rhombohedral sodium borohydride (NaBH₄) (R3m, No. 160); r²SCAN; unit cell volume (hexagonal axes) 540.0 Å³; number of atoms in the cell 54; volume per atom 10.00 Å³
tetragonal Al₄PdSi (P4/mmm, No. 123); SCAN+rVV10; unit cell volume 102.8 Å³; number of atoms in the cell 6
cubic Cu₃AsS₄ (P4̄3m, No. 215); BEEF-vdW; unit cell volume (Z = 1) 154.0 Å³
orthorhombic CuMoTiHf (Imm2, No. 44); HSE06; unit cell volume (8 atoms) 129.8 Å³
Ca2Bi2Te5 (P-3m1); rVV10; unit cell volume 327.1 Å³; number of formula units Z 1
tetragonal dinickel boride (Ni₂B) (I4/mcm, No. 140); LDA; unit cell volume 98.87 Å³; number of formula units Z 4
orthorhombic AlInOs₂Sc₄ (Pmmm, No. 47); PW91; unit cell volume 151.3 Å³; number of formula units Z 1
Pd3B (P6322); PET-OMAD-S (machine-learned potential); unit cell volume 103.8 Å³; number of atoms in the cell 8